First-principles data

Calculations on monoclinic Y2Zn2TaN5 in Cm, No. 8 with DFT-r2SCAN yield a density of 6.91 g/cm³, an energy above competing phases of 42 meV/atom and a cohesive energy of 5.46 eV/atom.
With r²SCAN+rVV10, we obtain for amorphous As19Se67Te14 (remark: a learned potential made the glass) a density of 4.536 g/cm³, a Young's modulus of 13.546 GPa, a mean coordination of 2.253, a mean bond length of 2.463 Å and a formation energy of 0.041 eV/atom.
With r²SCAN+rVV10, we obtain for non-crystalline (SiO2)0.773(P2O5)0.153(Y2O3)0.074 (remark: a learned potential made the glass) a density of 2.66 g/cm³.
With DFT-r2SCAN, we obtain for tetragonal Fe4Si in I4/m, No. 87 (remark: elastically unstable) a density of 7.19 g/cm³.
With r²SCAN+U, we obtain for Gd2CuMnO6 in P21/c a density of 7.78 g/cm³, an energy above competing phases of 30 meV/atom and a states at Fermi level of 0.05 per eV per atom.
Calculations on hexagonal Mn3AlB in P63/mmc, No. 194 with DFT-r2SCAN yield a density of 5.43 g/cm³, an energy above competing phases of 149 meV/atom, a cohesive energy of 4.07 eV/atom and a states at Fermi level of 0.50 per eV per atom.
With DFT-r2SCAN, we obtain for orthorhombic LiPbCl3 in Pnma, No. 62 a density of 4.66 g/cm³, an energy above competing phases of 2 meV/atom and a cohesive energy of 3.32 eV/atom.
With r²SCAN+rVV10, we obtain for monoclinic AlWO5 in Pc, No. 7 a density of 6.19 g/cm³, an energy above competing phases of 68 meV/atom and a cohesive energy of 6.24 eV/atom.
With DFT-r2SCAN, we obtain for trigonal La4O5Te in P-3m1, No. 164 a density of 6.56 g/cm³ and a cohesive energy of 6.64 eV/atom.
With r²SCAN+U, we obtain for Sr4GaMoO8 in Cmmm a density of 5.56 g/cm³.
With DFT-r2SCAN, we obtain for orthorhombic LaSiAs3 in Pna21, No. 33 a density of 5.34 g/cm³, an energy above competing phases of 5 meV/atom and a cohesive energy of 4.24 eV/atom.
With DFT-r2SCAN, we obtain for hexagonal TaPd3 in P63/mmc, No. 194 a density of 13.64 g/cm³, an energy above competing phases of 39 meV/atom, a cohesive energy of 5.51 eV/atom and a states at Fermi level of 0.50 per eV per atom.
Calculations on cubic Zn2VO4 in Fd-3m, No. 227 with DFT-r2SCAN yield a density of 5.513 g/cm³, a mean distance to the nearest neighbour of 1.897 Å, a lattice constant a of 8.397 Å and a mean distance from Zn to its 6 nearest neighbours of 2.100 Å. As measured, it has a density of 5200 kg/m³ and a = 8.38 Å (inverse spinel).
With DFT-r2SCAN, we obtain for trigonal In2UO6 in P321, No. 150 a density of 7.74 g/cm³, an energy above competing phases of 50 meV/atom and a cohesive energy of 5.45 eV/atom.
Calculations on orthorhombic Cd2ZnO3 in Imm2, No. 44 with DFT-r2SCAN yield a density of 6.40 g/cm³, an energy above competing phases of 77 meV/atom and a cohesive energy of 3.33 eV/atom.
With r²SCAN+rVV10, we obtain for antifluorite K2ReCl6 in Fm-3m a density of 3.45 g/cm³, an energy above competing phases of -102 meV/atom and a cohesive energy of 3.60 eV/atom. Experiment gives K2ReCl6 (Fm-3m) a density of 3.34 g/cm³ (298 K).
With DFT-r2SCAN, we obtain for monoclinic MnPt11Ge24 in P2/m, No. 10 a density of 10.31 g/cm³, an energy above competing phases of 36 meV/atom, a cohesive energy of 4.70 eV/atom and a states at Fermi level of 0.33 per eV per atom.
Calculations on Cd2HgTe3 in P3m1 with DFT-r2SCAN yield a density of 6.326 g/cm³, a mean distance to the nearest neighbour of 2.841 Å, a lattice constant a of 4.645 Å, a lattice constant c of 11.36 Å and a mean distance from the Te site to its 4 nearest neighbours of 2.842 Å.
With DFT-r2SCAN, we obtain for tetragonal Mg2PdF6 in P42/mnm, No. 136 a density of 4.17 g/cm³, an energy above competing phases of 20 meV/atom and a cohesive energy of 4.43 eV/atom.
With DFT-r2SCAN, we obtain for a-Co60Fe25B15 (at.%) (remark: a learned potential made the glass) a density of 8.155 g/cm³, a mean coordination of 12.42, a mean bond length of 2.456 Å and a formation energy of 0.034 eV/atom.
Calculations on non-crystalline Ge22Si10S68 (at.%) with a learned potential yield a density of 2.132 g/cm³, a number density of 31.632 atoms/nm³ and a mean coordination of 2.652.
Calculations on cubic TiCoCu4 in F-43m, No. 216 with DFT-PBEsol yield a density of 8.306 g/cm³, a mean distance to the nearest neighbour of 2.467 Å, a lattice constant a of 6.609 Å and a mean distance from the Ti site to its 16 nearest neighbours of 2.771 Å.
With DFT-r2SCAN, we obtain for monoclinic RaBaCuInS4 in P21/c, No. 14 (NSP calculation) a density of 5.29 g/cm³ and a cohesive energy of 4.19 eV/atom.
Calculations on tetragonal Mg5CoNi2O8 in P4/mmm, No. 123 with DFT-r2SCAN (remark: not the ground state) yield a density of 4.758 g/cm³, a mean distance to the nearest neighbour of 2.085 Å, a lattice constant a of 4.192 Å, a lattice constant c of 8.457 Å and a mean distance from the Co site to its 6 nearest neighbours of 2.118 Å.
Calculations on amorphous Sb14Se64Te13S9 with r²SCAN+rVV10 (remark: a learned potential made the glass) yield a density of 4.64 g/cm³.
Calculations on orthorhombic copper(III) oxide in Fdd2, No. 43 with DFT-r2SCAN yield a density of 5.93 g/cm³, an energy above competing phases of 73 meV/atom and a cohesive energy of 3.81 eV/atom.
Calculations on trigonal Mg2HgZn5Te8 in P3m1, No. 156 with DFT-HSE06 yield a density of 5.357 g/cm³, a mean distance to the nearest neighbour of 2.696 Å, a lattice constant a of 4.428 Å, a lattice constant c of 29.15 Å and a mean distance from the Te site to its 4 nearest neighbours of 2.720 Å.
With DFT-r2SCAN, we obtain for tetragonal Cu4Zn3Ga2 in P4/mmm, No. 123 a density of 8.12 g/cm³, an energy above competing phases of 24 meV/atom, a cohesive energy of 2.95 eV/atom and a states at Fermi level of 0.23 per eV per atom.
Calculations on tetragonal Pa3Ge in P42/n, No. 86 with DFT-r2SCAN yield a density of 13.29 g/cm³, an energy above competing phases of 127 meV/atom, a cohesive energy of 5.97 eV/atom and a states at Fermi level of 1.86 per eV per atom.
Calculations on PtSnO3(CO3) in P1 with r²SCAN+rVV10 yield a density of 6.91 g/cm³, an energy above competing phases of 192 meV/atom and a cohesive energy of 4.97 eV/atom.
With optB86b-vdW, we obtain for laitakarite (Bi4Se3) a density of 8.34 g/cm³ and a states at Fermi level of 0.06 per eV per atom.
Calculations on orthorhombic IrNiCuAl in Pmmm, No. 47 with DFT-r2SCAN yield a density of 11.46 g/cm³, a mean distance to the nearest neighbour of 2.548 Å, a lattice constant b of 3.756 Å, a lattice constant c of 3.824 Å and a mean distance from the Ir site to its 12 nearest neighbours of 2.600 Å.